When Hg2Mg [I4/mmm] is calculated with r²SCAN, the Drude plasma energy ħΩ_p is 6.91 eV, the root-mean-square Fermi velocity is 12.3 ×10⁵ m/s, the figure of merit ρ_0λ is 13.2 ×10⁻¹⁶ Ω m², the lowest plasma frequency ω_p is 5.97 eV, the ω_p,max is 7.33 eV and the ρλ product along the best axis is 11.8 ×10⁻¹⁶ Ω m².

When Sr6Ga5N [R-3c] is calculated with r²SCAN, the Drude plasma energy ħΩ_p is 1.80 eV, the root-mean-square Fermi velocity is 2.40 ×10⁵ m/s, the figure of merit ρ_0λ is 40.9 ×10⁻¹⁶ Ω m², the lowest plasma frequency ω_p is 1.64 eV, the ω_p,max is 2.09 eV and the ρλ product along the best axis is 32.9 ×10⁻¹⁶ Ω m².

When Ni2ZrScSb2 [I-42d] is calculated with r²SCAN, the Drude plasma energy ħΩ_p is 3.46 eV, the root-mean-square Fermi velocity is 4.59 ×10⁵ m/s, the figure of merit ρ_0λ is 19.2 ×10⁻¹⁶ Ω m², the lowest plasma frequency ω_p is 3.27 eV, the ω_p,max is 3.55 eV and the ρλ product along the best axis is 18.6 ×10⁻¹⁶ Ω m².

When Ni4CaAs3 [P4/mmm] is calculated with r²SCAN, the Drude plasma energy ħΩ_p is 4.47 eV, the root-mean-square Fermi velocity is 4.10 ×10⁵ m/s, the figure of merit ρ_0λ is 10.7 ×10⁻¹⁶ Ω m², the lowest plasma frequency ω_p is 3.76 eV, the ω_p,max is 4.79 eV and the ρλ product along the best axis is 9.62 ×10⁻¹⁶ Ω m².

We ran r²SCAN on GaAu3Ca2 [Pmm2] and found that its Drude plasma energy ħΩ_p is 4.87 eV, its root-mean-square Fermi velocity is 6.33 ×10⁵ m/s, its figure of merit ρ_0λ is 15.1 ×10⁻¹⁶ Ω m², its lowest plasma frequency ω_p is 4.21 eV, its ω_p,max is 5.62 eV and its ρλ product along the best axis is 10.6 ×10⁻¹⁶ Ω m².

When ordered LaIr2Sn1.5Ge0.5 [P-4m2] is calculated with r²SCAN, the Drude plasma energy ħΩ_p is 3.50 eV, the root-mean-square Fermi velocity is 4.33 ×10⁵ m/s, the figure of merit ρ_0λ is 18.7 ×10⁻¹⁶ Ω m², the lowest plasma frequency ω_p is 1.87 eV, the ω_p,max is 4.08 eV and the ρλ product along the best axis is 14.0 ×10⁻¹⁶ Ω m².

When Ti2Nb2Ir [I4/mmm] is calculated with r²SCAN, the Drude plasma energy ħΩ_p is 5.17 eV, the root-mean-square Fermi velocity is 4.60 ×10⁵ m/s, the figure of merit ρ_0λ is 8.71 ×10⁻¹⁶ Ω m², the lowest plasma frequency ω_p is 2.85 eV, the ω_p,max is 6.01 eV and the ρλ product along the best axis is 6.45 ×10⁻¹⁶ Ω m².

We ran r²SCAN on Zn2Mn [I41/amd] and found that its Drude plasma energy ħΩ_p is 4.41 eV, its root-mean-square Fermi velocity is 4.26 ×10⁵ m/s, its figure of merit ρ_0λ is 11.9 ×10⁻¹⁶ Ω m², its lowest plasma frequency ω_p is 3.00 eV, its ω_p,max is 4.97 eV and its ρλ product along the best axis is 9.54 ×10⁻¹⁶ Ω m².

When Al2Au8Mn [P-1] is calculated with r²SCAN, the Drude plasma energy ħΩ_p is 5.49 eV, the root-mean-square Fermi velocity is 8.79 ×10⁵ m/s, the figure of merit ρ_0λ is 15.5 ×10⁻¹⁶ Ω m², the lowest plasma frequency ω_p is 5.04 eV, the ω_p,max is 5.78 eV and the ρλ product along the best axis is 13.9 ×10⁻¹⁶ Ω m².

We ran r²SCAN on Sr2Au3 [R-3m] and found that its Drude plasma energy ħΩ_p is 3.85 eV, its root-mean-square Fermi velocity is 5.79 ×10⁵ m/s, its figure of merit ρ_0λ is 21.2 ×10⁻¹⁶ Ω m², its lowest plasma frequency ω_p is 3.83 eV, its ω_p,max is 3.88 eV and its ρλ product along the best axis is 20.3 ×10⁻¹⁶ Ω m².

We ran r²SCAN on NiLaGe2 [Cmmm] and found that its Drude plasma energy ħΩ_p is 3.83 eV, its root-mean-square Fermi velocity is 4.87 ×10⁵ m/s, its figure of merit ρ_0λ is 17.3 ×10⁻¹⁶ Ω m², its lowest plasma frequency ω_p is 2.17 eV, its ω_p,max is 4.77 eV and its ρλ product along the best axis is 11.4 ×10⁻¹⁶ Ω m².

When Ni2Cu [P-3m1] is calculated with r²SCAN, the Drude plasma energy ħΩ_p is 6.71 eV, the root-mean-square Fermi velocity is 3.97 ×10⁵ m/s, the figure of merit ρ_0λ is 5.92 ×10⁻¹⁶ Ω m², the lowest plasma frequency ω_p is 6.34 eV, the ω_p,max is 6.89 eV and the ρλ product along the best axis is 5.55 ×10⁻¹⁶ Ω m².